| compound | space group | method | result |
|---|---|---|---|
| delta-molybdenum mononitride | No. 186 | r²SCAN | conventional cell volume (16 atoms) 160.6 Å³; volume per atom 10.04 Å³ |
| CsCrSe2 | R-3m | PBEsol | volume of the unit cell (hexagonal axes, Z = 3) 302.9 Å³; volume per atom 25.24 Å³ |
| rhombohedral bismuth selenide | - | LDA | unit-cell volume (hexagonal axes) 409.2 Å³; number of formula units Z 3 |
| Mg14Sc2N3 | No. 164 | PBEsol | cell volume (Z = 1) 359.7 Å³; volume per atom 18.93 Å³ |
| V2NbWC3 | No. 8 | r²SCAN | unit-cell volume (Z = 2) 150.7 Å³ |
| BaTiNiAs2 | I-4m2 | optB86b-vdW | conventional cell volume 214.0 Å³; number of atoms in the cell 10; volume per atom 21.40 Å³ |
| AgRb3C4 | No. 166 | r²SCAN | cell volume (hexagonal axes, Z = 3) 670.6 Å³ |
| AgLaO | No. 129 | HISS | volume of the unit cell 130.8 Å³; number of formula units Z 2; volume per atom 21.80 Å³ |
| NbTa6C7 | No. 71 | r2SCAN+rVV10 | conventional cell volume (28 atoms) 309.9 Å³ |
| Ni9CoFeMn | No. 38 | PET-OMat-S (machine-learned potential) | cell volume (Z = 2) 265.2 Å³; volume per atom 11.05 Å³ |
| SnNiLa2O6 | No. 123 | PET-OMat-S (machine-learned potential) | cell volume V (Z = 1) 130.7 Å³ |
| HgRh2Nb | No. 139 | BEEF-vdW | unit cell volume (8 atoms) 132.6 Å³ |
| NiSr2Ge3 | No. 69 | PBEsol | unit-cell volume (Z = 8) 1103 Å³ |
| Pd6TiY2 | No. 191 | PBEsol | unit cell volume (9 atoms) 158.0 Å³ |
| Nb3Zr3N4O6 | No. 38 | r²SCAN | unit cell volume 436.0 Å³; number of formula units Z 2; volume per atom 13.62 Å³ |
| TaErO2S2 | No. 166 | PBEsol | unit cell volume (hexagonal axes) 270.4 Å³; number of formula units Z 3; volume per atom 15.02 Å³ |
| Ta2GeC | No. 160 | PET-OMat-S (machine-learned potential) | unit cell volume (hexagonal axes) 170.7 Å³; number of formula units Z 3; volume per atom 14.23 Å³ |
| GaTlFr2Cl6 | No. 225 | r²SCAN | unit cell volume (Z = 4) 1284 Å³ |
| Ga2Au3Pd3 | No. 189 | r²SCAN | cell volume V (8 atoms) 126.6 Å³ |
| Cd2MgSe2Te | No. 44 | r²SCAN | volume of the unit cell (Z = 2) 361.7 Å³ |
| MgPd4Ag4 | I4/mmm | PBEsol | volume of the unit cell 280.4 Å³; number of atoms in the cell 18; volume per atom 15.58 Å³ |
| TaTl3S4 | No. 217 | r2SCAN+rVV10 | unit cell volume (Z = 2) 448.2 Å³; volume per atom 28.01 Å³ |
| BiTlLi2 | No. 225 | r²SCAN | unit-cell volume (Z = 4) 365.8 Å³; volume per atom 22.86 Å³ |
| Ga4PN2Sb | No. 115 | PBEsol | cell volume (Z = 1) 136.7 Å³ |
| VSiO3 | No. 15 | r²SCAN | conventional cell volume 416.8 Å³; number of atoms in the cell 40 |
| NiMg2LiO4 | No. 64 | r2SCAN+U | volume of the unit cell 281.9 Å³; number of atoms in the cell 32 |
| Li3IO4 | No. 31 | r²SCAN | unit cell volume 197.8 Å³; number of formula units Z 2; volume per atom 12.36 Å³ |
| LuCuTe2 | P3m1 | r2SCANh | volume of the unit cell 109.9 Å³; number of formula units Z 1 |
| LaAsO4 (lanthanum arsenate) | No. 141 | PBEsol | volume of the conventional unit cell (24 atoms) 356.9 Å³ |
| W2CSi | Pmc21 | PBEsol | cell volume (8 atoms) 99.68 Å³; volume per atom 12.46 Å³ |
| Pb3Ti2O7 | Imm2 | r²SCAN | volume of the conventional unit cell 350.4 Å³; number of atoms in the cell 24; volume per atom 14.60 Å³ |
| ordered AlSe0.25S0.75 | No. 156 | PBE+D3(BJ) | cell volume V 177.1 Å³; number of atoms in the cell 8 |